Calculated properties

tetragonal MoZr₄Ge₃ (I4/mcm, No. 140)
functional: DFT (PBEsol)
volume of the unit cell: 575.8 Å³
number of atoms in the cell: 32

VGa2F4 (I4/mmm)
functional: MACE-MPA-0 (machine-learned potential)
volume of the unit cell (14 atoms): 251.0 Å³

orthorhombic Ga₂ZnO₂ (Pnnm, No. 58)
functional: r²SCAN+rVV10
volume of the unit cell: 141.9 Å³
number of atoms in the cell: 10

inverse Heusler CoMn₂Si (F4̄3m, No. 216)
functional: RPBE
remark: doubtful
volume of the unit cell (16 atoms): 181.8 Å³

monoclinic LiSbTe₂ (C2, No. 5)
functional: DFT (PBEsol)
volume of the unit cell: 885.7 Å³
number of atoms in the cell: 32

tetragonal Zn₃Zr₂Hf (P4/mmm, No. 123)
functional: PET-OMat-S (machine-learned potential)
volume of the unit cell (Z = 1): 110.5 Å³
volume per atom: 18.41 Å³

tetragonal Mn₄YLa₃Si₄ (P4mm, No. 99)
functional: DFT (r2SCAN)
volume of the unit cell: 258.0 Å³
number of atoms in the cell: 12
volume per atom: 21.50 Å³

rhombohedral YSr₂SbO₆ (R3̄, No. 148)
functional: SevenNet-l3i5+D3(BJ) (machine-learned potential)
volume of the unit cell (hexagonal axes): 428.0 Å³
number of atoms in the cell: 30
volume per atom: 14.27 Å³